According to r²SCAN+rVV10, single-layer h-BN in contact with Cd(101̄0) has a vacuum level change (sheet-covered minus bare surface) of -0.504 eV.

According to r²SCAN+rVV10, hexagonal RbB₄N₄ (P6̄m2) has a smallest principal plasma frequency ħω_p of 0.24 eV, an ω_p,mid/ω_p,max (principal values) of 1, a solar absorptance α_s (flat surface) of 56 %, a visible light transmission (VLT) at 10 nm film thickness of 97 %, a −Re(ε)/Im(ε) at a wavelength of 1550 nm of 0.00 and a reflectivity at 1550 nm of 79 %.

At the r2SCAN level, trigonal Th₂N₂Se (P3̄m1) shows a lattice thermal conductivity along the a axis at 300 K from the Boltzmann transport equation with r2SCAN of 19.06 W/(m·K), a phonon thermal conductivity along b at 300 K from r²SCAN Boltzmann transport calculations of 19.06 W/(m·K), a lattice thermal conductivity along [001] at 300 K obtained by solving the BTE with r2SCAN force constants of 7.95 W/(m·K), a phonon mean free path at which the normalized cumulative κ_L reaches 0.5 (BTE with r2SCAN, T = 300 K) of 59.6 nm, a r2SCAN-BTE orientationally averaged lattice thermal conductivity at 300 K in the isotopically pure limit of 15.68 W/(m·K) and a 4-phonon to total scattering rate ratio for heat-carrying modes (phonon BTE, r2SCAN, 300 K) of 5.9 %.

According to MS-B86bl, tetragonal AgRhMg₄ (P4/mmm) (at 1.5 GPa) has a mean density of states in a window of roughly ±0.2 eV centred on E_F of 0.275 states/eV per atom.

At the r2SCAN level, La3Tl2Ga (P-3m1) shows an enthalpy of formation of -0.55 eV per atom.

At the r2SCAN level, tetragonal Al₂VTi (I4/mmm) shows a d_NN(Al–Al) of 2.77 angstrom and a nearest-neighbour bond length d(Ti–V) of 2.77 angstrom.

At the r²SCAN+rVV10 level, a random alloy of Cu2CdGeTe0.4Se3.6 (I-42m) shows an enthalpy of formation of -0.38 eV per atom.

According to r2SCAN, orthorhombic Al₂Ag₁₀Ca (Fmmm) has an interband part of Im ε(ω) at a photon energy of 3 eV of 4.0 and an interband part of Im ε(ω) at a photon energy of 5 eV of 4.1.

According to r2SCAN, monoclinic AuAgSr₅ (P2₁/m) has a 4d-projected electron count per Ag site in the occupied bands of 9.9, a barycentre of the filled part of the Ag 4d band referenced to the Fermi energy of -5.01 eV, a 5d-projected electron count per Au site in the occupied bands of 9.9 and a barycentre of the filled part of the Au 5d band referenced to the Fermi energy of -4.80 eV.

At the r²SCAN+U level, orthorhombic VTiPb₂O₆ (Ima2) shows a volume per atom of 13.5 Å^3/atom.

According to HSE06, trigonal Sn₂CaBaTe₂O₁₂ (P312) has a computed E_g (direct) of 4.68 eV.

At the r²SCAN+rVV10 level, a MgGeAs₂(110)/MgSiAs₂(110) stack shows a work of separation of 1.66 J m⁻², a smallest atom-to-atom distance between the two slabs of 2.35 angstrom and an interface dipole of 0.01 eV.

According to r2SCAN, tetragonal AlPdRhMn (I4̄m2) has a largest local spin moment inside an integration sphere of 3.97 μ_B.

At the r2SCAN level, rhombohedral Lu₃S₂ (R3̄m) shows a mean density of states in a window of roughly ±0.2 eV centred on E_F of 0.672 states/eV per atom.

At the r2SCAN level, orthorhombic IrMg₂B₆ (Pbam) shows a g(E_F) of 0.041 per eV per atom.

At the r²SCAN+U level, tetragonal MnZnMg₃₀O₃₂ (P4/mmm) shows a volume per atom of 9.4 Å^3/atom.

According to r²SCAN+U+rVV10, Al2VCl8 (C2/c) has a volume per atom of 25.1 Å^3/atom.

According to r²SCAN + spin-orbit coupling, monoclinic InSeS (P2₁/c) has an intrinsic Seebeck coefficient at 900 K with DOS scattering of -710 uV/K.

According to r²SCAN+rVV10, monoclinic CuVO₇Se₂ (P2₁/c) has an electron effective mass of 13.00 m₀.

According to r2SCAN, Rb5SiO4(OH) (C2/m) has an E_hull of 0.0 meV per atom, a cohesive energy E_c of 4.05 eV per atom and a calculated density of 3.90 g/cm3.

At the r2SCAN level, hexagonal GaTi₄AsN₂ (P6̄m2) shows a 400–700 nm absorption cross section per volume of a sphere in water in the small-particle limit of 14 μm²/μm³ and a 700–1350 nm absorption cross section per volume of a sphere in water in the small-particle limit of 5.2 μm²/μm³.

At the r2SCAN level, orthorhombic PdCaSrO₃ (Imm2) shows a linear pressure coefficient of E_g of 3.9 meV/GPa, a computed V(dE_g/dV) of -0.43 eV, a computed derivative of the smallest direct gap with respect to ln V of -1.50 eV and a B of 110 GPa.

At the r2SCAN level, Ti2PdPtCu2Al2 (P-4m2) shows a size of the Pd NMR quadrupolar coupling C_Q of 1.75 MHz, a frequency of the uppermost Pd NQR line of 0.525 MHz and a V_zz(Al) of 0.04 ×10²¹ V/m².

At the r2SCAN level, BaGa5 (P6/mmm) shows a computed band gap of 0.00 eV.

At the MACE-MPA-0 (machine-learned potential) level, tetragonal germanium(IV) selenide (GeSe₂) (I4̄2d) shows a volume per atom of 28.8 Å^3/atom.

According to rev-vdW-DF2, hexagonal ZnPtLa (P6̄m2) has a min. optical phonon freq. at Γ (imag. as negative) of 66.58 cm-1.

According to r2SCAN, monoclinic Cu₂Na₃KAs₂ (Pm) has an energy separation ΔE to the next valence band of 0.01 eV.

According to HSE06, tetragonal Pd₂SrSiSb (I4mm) has a volume per atom of 20.9 Å^3/atom.

According to r2SCAN, monoclinic Ga₅Ge₂Bi (Pm) has a calculated density of 6.24 g/cm3, an energy above the lowest-energy combination of other phases of 62 meV per atom, a cohesive energy E_c of 2.97 eV per atom and a DOS at the Fermi level of 0.15 per eV per atom.

At the r²SCAN shifted to the HSE06 gap level, rhombohedral PbNpP₂O₈ (R3̄) shows a lowest photon energy with direct absorption coefficient α_dir ≥ 1 μm⁻¹ of 4.17 eV, a computed absorption onset energy minus bandgap of 0.18 eV, a lowest photon energy with direct absorption coefficient α_dir ≥ 10 μm⁻¹ of 5.85 eV, an α_dir(589 nm) of 0.00 per μm and an ideal solar cell efficiency for a 0.5 μm thick absorber with direct absorption only of 0.0 %.

According to r²SCAN+rVV10, monoclinic SbP₃Se₉ (Cc) has an E_hull of 104 meV per atom, a cohesive energy E_c of 2.92 eV per atom, a calculated density of 3.95 g/cm3 and a ΔH_f (incl. SOC) of -0.013 eV per atom.

According to r2SCAN, orthorhombic Zn₃CdO₄ (Pmn2₁) has a percent change in lattice parameter a per 1% change in volume of 0.32, a relative change in lattice constant b (%) for a volume expansion of 1% of 0.33 and a percentage change in lattice constant c for a volume change of 1% of 0.35.